According to SevenNet-0+D3(BJ) (machine-learned potential), HfTi3Se8 (P1) (remark: doubtful: it relaxed to a cell whose proportions differ from the given one's by over 8%) has a speed of sound (shear waves, polycrystal) of 1.851 km s⁻¹ and a ΘD (elastic) of 226.7 K.
According to PET-OMat-S (machine-learned potential), kotulskite (PdTe) ([0001] axis strained uniaxially by -0.75%) has an E(ε) − E(0) of 0.325 meV atom⁻¹ and a longitudinal stress in uniaxial tension (+) or compression (−) of -0.666 GPa.
According to r2SCAN meta-GGA, Ba(PF6)F (P-1) has a ⟨V_Bader⟩(Ba) of 24.1 Å³, a ⟨V_Bader⟩(P) of 2.1 Å³ and a ⟨V_Bader⟩(F) of 13.5 Å³.
According to HSE06 hybrid DFT, NaBaTiBiO6 (F-43m) (-0.5% biaxial strain in the (001) plane) (remark: doubtful) has a hole effective mass mh* harmonically averaged over directions of 1.259 m0.
According to r2SCAN+rVV10, the orthorhombic NbB (001)/orthorhombic MoGe2 (100) interface has an interfacial work of separation of 3.90 J/m^2, a shortest interfacial contact distance of 2.20 angstrom and a work function difference (film minus the substrate) of -1.41 eV.
At the r2SCAN meta-GGA level, TiNbMn (Imma) shows a ⟨V_Bader⟩(Ti) of 12.4 Å³, a ⟨V_Bader⟩(Nb) of 19.2 Å³ and a ⟨V_Bader⟩(Mn) of 17.2 Å³.
At the r2SCAN meta-GGA level, Co2SnP (Pmmn) shows a Vzz(Co) of -2.03 ×10²¹ V/m², a cobalt electric field gradient (EFG) asymmetry parameter of 0.36, a magnitude of the Co quadrupole coupling constant of 20.6 MHz, a highest nuclear quadrupole resonance frequency of cobalt of 4.36 MHz, a Vzz(Sn) of 7.43 ×10²¹ V/m² and a tin electric field gradient (EFG) asymmetry parameter of 0.45.
According to HSE06 hybrid DFT, a Cl–Ca defect pair (Cl_O–Ca_Zr) in monoclinic ZrO2 (remark: the host may rearrange around Ca_Zr–Cl_O(+3); Ca_Zr–Cl_O(+3) may not be converged) has a total magnetic moment in charge state +3 of 0 μ_B.
According to DFT (PBEsol), the (010) face of Al2MnWO8 (Cmmm) (9.7 Å thick layer) has a surface ionization energy of 6.68 eV.
According to r2SCAN+rVV10, LaMgInTe3 (Cmcm) (remark: elastically unstable) has a stiffness coefficient c44 of -1.7 GPa, a stiffness coefficient c55 of 20.6 GPa and a stiffness coefficient c66 of 18.1 GPa.
At the r2SCAN meta-GGA level, Ca2Y2TeSe3 (R-3m) shows a reflectance contrast between polarisations at 633 nm of 48 points, a ⟨ε2^inter⟩ (λ = 800–2500 nm) of 9.1, an average 700–1350 nm optical absorption per particle volume for a small spherical nanoparticle in water of 18.9 μm² per μm³ and an average 400–700 nm optical absorption per particle volume for a small spherical nanoparticle in water of 15.9 μm² per μm³.
At the r2SCAN meta-GGA level, tetragonal LaOCl (evaluated at temperature T = 600 K) shows a size of cubic forces relative to harmonic forces in per cent for classical thermal motion of 19, a four-phonon share of heat-carrying phonon scattering in per cent of 14 and a tunnelling contribution as a percentage of thermal conductivity of 8.
At the r2SCAN meta-GGA level, Y12Fe6Sb (Im-3) shows a dNN(Fe–Fe) of 2.17 angstrom, a nearest-neighbour Y–Fe distance of 2.76 angstrom and a nearest-neighbour Y–Sb distance of 3.51 angstrom.
According to r2SCAN meta-GGA, neutral interstitial H in BaHfSe3 (Cmcm) (30 atoms per supercell, pure elements as reference) has a formation energy E_f of 1.05 eV.
At the r2SCAN+rVV10 level, VO2F (Pnma) (evaluated at temperature T = 300 K) shows a κL of 4.7 W/m·K, an isotopically pure κph of 4.7 W/m·K, a lattice thermal conductivity including grain-boundary scattering (100 nm grains) of 4.1 W/m·K, a thermal diffusivity of the lattice of 1.8 mm²/s, an isochoric heat capacity per unit volume of 2.56 MJ/(m³ K) and a heat-capacity-weighted mean anharmonic linewidth relative to frequency (%) of 2.3.
According to r2SCAN meta-GGA, BaNiN (P4/mmm) has a bulk elastic modulus of 86 GPa.
At the HSE06 hybrid DFT level, full-Heusler Li2TlBi (remark: without spin-orbit coupling) shows a calculated bandgap energy of 0.00 eV.
At the r2SCAN meta-GGA level, Ca5PtGa2 (I4/mcm) shows a Fermi-level density of states of 0.67 per eV per atom.
At the r2SCAN+rVV10 level, Y4Bi2SbAs (P2/m) shows an average interband dielectric loss factor ε″ over the 800–2500 nm band of 9.1.
According to DFT (PBEsol), Cs2HfF6 (P-3m1) has a minimum optical phonon frequency ω_min at the Γ point (imaginary modes negative) of 50.32 1/cm, an average high-frequency dielectric constant of 2.346, a long-wavelength index of refraction (isotropic average) of 1.532 and an extraordinary minus ordinary refractive index of -0.026.
According to r2SCAN + SOC, p-type transport in Sr5Ca3Si4 (Pm) (remark: The undoped crystal's own electrons and holes change the coefficient by 10 μV/K or more up to 10¹⁸ per cm³ at 600 K and up to 10¹⁹ at 900 K, and the second set's often at heavier doping and lower temperature too. Those values, of which some even have their sign reversed, hang on the gap, and on giving electrons and holes the same relaxation time. r2SCAN usually makes a gap too narrow. HSE06 gives these bands a gap of 0.84 eV) has a 600 K Seebeck coefficient when doped to 1e+18 carriers per cubic centimeter of 597 uV/K, a 600 K Seebeck coefficient when doped to 1e+19 carriers per cubic centimeter of 474 uV/K, a 600 K Seebeck coefficient when doped to 1e+20 carriers per cubic centimeter of 278 uV/K and a 600 K Seebeck coefficient when doped to 1e+21 carriers per cubic centimeter of 100 uV/K.
At the r2SCAN+D3(BJ) level, AgCd2InSe2S2 (Fmm2) (remark: doubtful) shows an average high-frequency dielectric constant of 6.603 and a long-wavelength index of refraction (isotropic average) of 2.570.
According to r2SCAN+rVV10, a neutral vacancy on the Se sublattice in CsSnTeSe2 (P-1) (Se-rich chemical potentials) has a formation energy E_f of 1.00 eV.
According to MS-PBEl, Pt7Pd2 (P-31m) has a density of states within about 0.2 eV of the Fermi energy of 1.809 states/eV per atom.
At the r2SCAN meta-GGA level, Mg2B (R-3m) shows a Drude plasma energy ħΩ_p of 5.86 eV, a Fermi velocity vF (rms) of 8.70 ×10⁵ m/s, a ρλ of 13.5 ×10⁻¹⁶ Ω m², a plasma frequency along the direction where it is lowest of 5.13 eV, a largest principal plasma frequency of 6.19 eV and an electrical resistivity times electron mean free path (ρ·λ) for transport along the best axis of 12.3 ×10⁻¹⁶ Ω m².
According to r2SCAN+rVV10 shifted to the HSE06 gap, K2Sc2HfSe6 (C2/m) has a calculated absorption onset relative to the band gap of 0.84 eV, a direct absorption onset at α = 10 μm⁻¹ of 2.91 eV, a direct absorption coefficient at 589 nm of 0.00 per μm and a photovoltaic efficiency limit of a 0.5 μm film from direct optical transitions of 4.3 %.
At the r2SCAN+rVV10 level, melt-quenched amorphous 60In2O3-40Al2O3 (mol%) (remark: a learned potential made the glass) shows a mean Born effective charge of aluminum of 2.77 e, a mean Born effective charge of indium of 3.20 e and a mean Born effective charge of oxygen of -2.02 e.
According to r2SCAN+rVV10, CuSeO4·5H2O (P-1) has a shear modulus of 15.8 GPa, a Young's modulus of elasticity of 41.6 GPa, a Poisson's ratio ν of 0.32, a calculated density of 2.70 g/cm^3, a bulk modulus B of 36.3 GPa and a universal elastic anisotropy (AU) of 0.70. Measurements on it find a density of 2.56 g/cm³.
At the PET-OMat-S (machine-learned potential) level, NbCr6Mo (P4/mmm) ([100], [001] shear strain component = +2.25%) shows an E(ε) − E(0) of 1.604 meV atom⁻¹ and a shear component of the stress tensor of 1.744 GPa.
At the mTASK level, ScAl3N4 (P3m1) ((0001)-plane biaxial strain: -3%) shows a calculated smallest valence-to-conduction band gap at the same k-point of 4.190 eV.
According to r2SCAN meta-GGA, Mg2(SO3)(SO4) (P-1) (remark: without LO-TO splitting) has a maximum zone-center phonon frequency (no LO-TO splitting) of 1255 1/cm.
According to r2SCAN meta-GGA, Zr2RhGa3 (Cm) has a CIELAB lightness L* of 75, an a* of 2, a yellowness (b*) of 0.00 and a chroma C* of 2.